DFT results

MACE-MPA-0 (machine-learned potential) gives tetragonal SbScSr in I4/mmm a lowest optical phonon at the zone centre (negative if imaginary) of 63.93 cm⁻¹. AM05 gives CrB-type YGe in Cmcm a lowest optical phonon at the zone centre (negative if imaginary) of 108.5 cm⁻¹. r2SCAN+D3(BJ) gives triclinic C20H10N2 in P-1 (pressure: 6 GPa) a lowest optical phonon at the zone centre (negative if imaginary) of 67.00 cm⁻¹. PET-OMat-S (machine-learned potential) predicts that CaPtAl2 in Cmcm has a lowest optical phonon at the zone centre (negative if imaginary) of 84.89 cm⁻¹. AM05 predicts that tetragonal Ba5OSb2Se in P4/mmm has a lowest optical phonon at the zone centre (negative if imaginary) of -82.74 cm⁻¹. LDA gives tetragonal Al3In2Sb5 in I-4m2 a lowest optical phonon at the zone centre (negative if imaginary) of 37.12 cm⁻¹. PET-MAD-S 1.6 (machine-learned potential) predicts that monoclinic Ca8Mg2Rh in C2/m has a lowest optical phonon at the zone centre (negative if imaginary) of 35.77 cm⁻¹. PET-OMat-S (machine-learned potential) gives tetragonal RhTa5 in P4/mmm (+2% (001) biaxial strain, out-of-plane dimension fixed) a lowest optical phonon at the zone centre (negative if imaginary) of 59.67 cm⁻¹. PET-OMat-S (machine-learned potential) predicts that tetragonal In3LaSc2 in P4/mmm (fixed LaY2In3 cell) has a lowest optical phonon at the zone centre (negative if imaginary) of 55.60 cm⁻¹. PET-OMat-S (machine-learned potential) gives Ni3Pb in Pm-3m a lowest optical phonon at the zone centre (negative if imaginary) of 105.9 cm⁻¹. rev-vdW-DF2 gives tetragonal AuIn2SbTe2 in I-4m2 a lowest optical phonon at the zone centre (negative if imaginary) of 18.76 cm⁻¹. PBEsol gives trigonal Cd3Hg2MgTe6 in P3m1 a lowest optical phonon at the zone centre (negative if imaginary) of 15.99 cm⁻¹. PBEsol predicts that NaInSnO4 in I-4 has a lowest optical phonon at the zone centre (negative if imaginary) of 129.1 cm⁻¹, a mean electronic relative permittivity of 3.373, a long-wavelength refractive index (mean over directions) of 1.837 and a birefringence (extraordinary less ordinary index) of 0.072. r²SCAN gives tetragonal AgGaMn2Te4 in I-42m (remark: not the ground state) a lowest optical phonon at the zone centre (negative if imaginary) of 37.52 cm⁻¹. r²SCAN predicts that cubic AlHfIrMg in F-43m has a lowest optical phonon at the zone centre (negative if imaginary) of 141.0 cm⁻¹. r²SCAN predicts that rhombohedral AlInO3 in R32 has a lowest optical phonon at the zone centre (negative if imaginary) of 155.1 cm⁻¹, a mean lattice thermal conductivity at 300 K of 8.779 W/(m K), a lattice thermal conductivity across the c axis at 300 K of 8.935 W/(m K), a lattice thermal conductivity along the c axis at 300 K of 8.465 W/(m K) and a mean lattice thermal conductivity at 300 K with a single isotope of each element of 8.785 W/(m K). PBEsol predicts that Mg2GaSi in Amm2 has a lowest optical phonon at the zone centre (negative if imaginary) of 123.5 cm⁻¹. SevenNet-l3i5 (machine-learned potential) gives Pb2HfZrO6 in Fm-3m a lowest optical phonon at the zone centre (negative if imaginary) of -166.2 cm⁻¹. SG4 gives HgZn3S2Te2 in P3m1 a lowest optical phonon at the zone centre (negative if imaginary) of 13.00 cm⁻¹. HSE06 gives rhombohedral CdPb4STe4 in R-3m (-0.8% equibiaxial strain in (0001)) a lowest optical phonon at the zone centre (negative if imaginary) of 26.77 cm⁻¹. PET-OMAD-S (machine-learned potential) gives monoclinic AlIrMo4Nb2 in Pm a lowest optical phonon at the zone centre (negative if imaginary) of 104.2 cm⁻¹. MACE-MPA-0 (machine-learned potential) gives Ni2CuAgIn2 in Amm2 a lowest optical phonon at the zone centre (negative if imaginary) of 36.97 cm⁻¹. PBEsol gives tetragonal HfPt2Zn in P4/mmm a lowest optical phonon at the zone centre (negative if imaginary) of 60.56 cm⁻¹. r²SCAN gives Ag2HgSiS3Se in Cm a lowest optical phonon at the zone centre (negative if imaginary) of 19.99 cm⁻¹.